Computed values

| Crystal | Symmetry | Case | Functional | Result |
|---|---|---|---|---|
| tetragonal WO3 | P-421m | W(4f7/2) photoemission peak | hybrid DFT (HSE06) | BE relative to the VBM 32.83 eV |
| tetragonal YMo5 | P4/mmm | in the ScMo5 lattice | DFT (PBEsol) | average DOS within approximately ±0.2 eV of the Fermi level 0.738 states/eV per atom; orientationally averaged unscreened plasma frequency 6.196 eV; ω_p (basal plane) 6.813 eV; Drude plasma frequency for light polarized along c 4.724 eV; direction-averaged ρλ 7.808 10⁻¹⁶ Ω m²; product of resistivity and electron mean free path in the ab plane 6.408 10⁻¹⁶ Ω m² |
| tetragonal V5Mo3 | P4/mmm | - | DFT (r2SCAN) | N_3d(E_F) of V in states/(eV·V atom) 1.04; N_4d(E_F) of Mo in states/(eV·Mo atom) 0.66 |
| MgZn4S5 | P3m1 | - | DFT (r2SCAN) | formation energy per atom -1.10 eV per atom |